Simulation summary

With r2SCAN, we obtain for Ga4NP3 in P3m1, No. 156 an energy of formation of -0.36 eV per atom.
With HSE06, we obtain for Ca2Zn3S4Se in I-4m2 an energy of formation of -1.31 eV per atom.
Calculations on NiAuAgSb in P3m1, No. 156 with RPA@r2SCAN (remark: doubtful: it includes the strain energy of another functional's geometry) yield an energy of formation of 0.23 eV per atom.
With r2SCAN, we obtain for OsCo3Pr2Si4 in P-4m2, No. 115 an energy of formation of -0.69 eV per atom.
Calculations on Cs3LaIn2S6 in Cm with PET-OMat-S (machine-learned potential) yield an energy of formation of -1.16 eV per atom.
Calculations on SnPb2S3 in Pmmn, No. 59 with SevenNet-0 (machine-learned potential) yield an energy of formation of -0.50 eV per atom.
Calculations on InAlSe2 in C2/m with r2SCAN+rVV10 yield an energy of formation of -0.75 eV per atom.
Calculations on a configurationally random alloy of Ni0.5Mo1.5B in I4/mcm, No. 140 with r2SCAN yield an energy of formation of -0.23 eV per atom.
Calculations on SnZr2S5Se in P3m1, No. 156 with SevenNet-0+D3(BJ) (machine-learned potential) yield an energy of formation of -1.20 eV per atom.
With r2SCAN+D3(BJ), we obtain for TiPtS3Se in P3m1 an energy of formation of -1.01 eV per atom.
With HSE06, we obtain for PdNiMgSrSi2 in P2/m, No. 10 (remark: doubtful: it includes the strain energy of another functional's geometry) an energy of formation of -0.61 eV per atom.
With r2SCAN+SOC, we obtain for Al7PSb6 in I-4m2 an energy of formation of -0.30 eV per atom.
With r2SCAN, we obtain for InPd2Mg in Cmcm, No. 63 an energy of formation of -0.69 eV per atom.
With r2SCAN, we obtain for IrSr2C in I-42d, No. 122 an energy of formation of -0.26 eV per atom.
With r2SCAN+rVV10, we obtain for AuYGe in P63mc, No. 186 an energy of formation of -0.93 eV per atom.
With r2SCAN, we obtain for Al4MgO7 in C2/c, No. 15 an energy of formation of -3.22 eV per atom.